Simulation summary

With r²SCAN, we obtain for YInO₃ [Cm] a volume of the conventional unit cell of 392.6 Å³ and a number of formula units Z of 6.
With GGA-PBEsol, we obtain for Co3Se2 [Cmcm] a unit cell volume of 254.1 Å³ and a number of formula units Z of 4.
Calculations on trirutile ZnTa₂O₆ with BEEF-vdW yield a cell volume V of 214.6 Å³ and a number of formula units Z of 2.
Calculations on ZrAg₅Sn₂ [Pmm2] with MACE-MPA-0 (machine-learned potential) yield a conventional cell volume (Z = 1) of 158.2 Å³ and a volume per atom of 19.78 Å³.
Calculations on ZrTiSi4 [P2/c] with GGA-PBEsol yield a volume of the unit cell of 180.9 Å³ and a number of formula units Z of 2.
Calculations on CuHfWS₄ [Imm2] with r²SCAN yield a volume of the unit cell (Z = 4) of 517.7 Å³.
With HSE, we obtain for Si3Ge2Sn [I-4m2] a unit cell volume of 276.8 Å³, a number of atoms in the cell of 12 and a volume per atom of 23.06 Å³.
Calculations on PdAu [Pm-3m] with GGA-PBE yield a volume of the conventional unit cell of 33.34 Å³, a number of formula units Z of 1 and a volume per atom of 16.67 Å³.
With r2SCAN+rVV10, we obtain for WMoSe4 [Pmma] a unit cell volume of 248.0 Å³, a number of formula units Z of 2 and a volume per atom of 20.67 Å³.
Calculations on Cu₂CdSnTe₃S [Cm] with r2SCAN+rVV10 yield a cell volume (Z = 2) of 436.8 Å³.
Calculations on Ca₄IrRh₂PtSi₄ [Pm] with MACE-MPA-0 (machine-learned potential) yield a unit cell volume (12 atoms) of 240.9 Å³.
Calculations on ordered Zn₀.₅Cd₀.₂₅Hg₀.₂₅Se [P-42m] with PET-OMat-S (machine-learned potential) yield a unit cell volume (8 atoms) of 214.6 Å³.
Calculations on RbVOCl4 [C2] with rev-vdW-DF2 yield a volume of the conventional unit cell (14 atoms) of 338.6 Å³ and a volume per atom of 24.19 Å³.
With r2SCAN+U, we obtain for Ba₃Cu₃Sc₃InO₁₂ [I222] a volume of the conventional unit cell (Z = 4) of 1207 Å³.
With r²SCAN, we obtain for LaMgZn5 [Pnma] a cell volume (Z = 4) of 508.2 Å³.
With MS-PBEl, we obtain for LaAuGa₂ [R-3m] a volume of the conventional unit cell (hexagonal axes) of 264.7 Å³, a number of formula units Z of 3 and a volume per atom of 22.06 Å³.
With SevenNet-l3i5 (machine-learned potential), we obtain for ordered Hf₀.₅Zr₀.₅O₂ [I-4m2] a unit-cell volume of 174.2 Å³ and a number of atoms in the cell of 12.
Calculations on orthorhombic InVO₄ with PET-OMAD-S (machine-learned potential) yield a unit cell volume (Z = 4) of 326.8 Å³.
With r²SCAN, we obtain for KLi3SiO4 [I41/a] a unit cell volume (Z = 16) of 1567 Å³ and a volume per atom of 10.88 Å³.
Calculations on CsCl-type CsF [Pm-3m] with r2SCAN+rVV10 yield a unit cell volume of 46.60 Å³ and a number of atoms in the cell of 2.
Calculations on CoB [Pnma] with HSEsol yield a unit-cell volume of 58.24 Å³ and a number of atoms in the cell of 8.
Calculations on Ca2GaSnN3 [P21/m] with r²SCAN yield a unit cell volume of 216.0 Å³ and a number of atoms in the cell of 14.
Calculations on BaNiS₃ [P6₃/mmc] with r²SCAN yield a volume of the conventional unit cell of 217.0 Å³, a number of formula units Z of 2 and a volume per atom of 21.70 Å³.
With r2SCAN+rVV10, we obtain for Y₂TcRuI [P6₃mc] a unit cell volume of 252.6 Å³ and a number of formula units Z of 2.